r²SCAN predicts that AgMgF6 (space group P-31c) has an electron band mass of 12.00 mₑ.
HLE17 predicts that K2CdSiTe4 (space group I-42m) has an electron band mass of 0.44 mₑ.
r²SCAN predicts that BaSi₂ (space group P4₃32) has an electron band mass of 0.78 mₑ.
r2SCAN+rVV10 predicts that Tl2ReCl6 (space group Fm-3m) has an electron band mass of 1.60 mₑ.
r2SCAN+U predicts that MoCrCsF₆ (space group C2/c) has an electron band mass of 27.00 mₑ.
SG4 predicts that Sn₃S₅Te (space group P31m) has an electron band mass of 0.38 mₑ.
LDA predicts that HfSe₂Br₂ (space group P1̄) has an electron band mass of 0.99 mₑ.
r²SCAN gives SnCdCuO₄ (space group Imma) an electron band mass of 0.28 mₑ.
WC gives Au₂Cs₆IBr₃ (space group C2) an electron band mass of 0.59 mₑ.
HSE06 predicts that CuKRb₂Cs₂P₂ (space group R3̄m) has an electron band mass of 0.24 mₑ.
LDA predicts that AlBN₂ (space group P4̄m2) has an electron band mass of 0.42 mₑ.
r2SCAN+U gives Na₂MnS₂O₈ (space group C2/c) an electron band mass of 0.58 mₑ.
r2SCAN+D3(BJ) gives KRb3SeSO6 (space group P3m1) an electron band mass of 2.15 mₑ.
r2SCAN+rVV10 predicts that Hf₂MnTl₂Se₆ (space group C2/m) has an electron band mass of 0.83 mₑ.
r²SCAN predicts that IrPtBaO₆ (space group P312) has an electron band mass of 7.40 mₑ.
r2SCAN+U gives Fe3(PO4)2·4H2O (space group P21/c) an electron band mass of 29.00 mₑ.